Calculated properties

With DFT-r2SCAN, we obtain for amorphous Ni82P11Zr7 (remark: a learned potential made the glass; this method failed its lab check) a phonon thermal conductivity at 300 K of 0.89 W/m·K.
With DFT-r2SCAN, we obtain for a-Fe0.78Nb0.1B0.12 (remark: a learned potential made the glass; this method failed its lab check) a phonon thermal conductivity at 300 K of 0.84 W/m·K.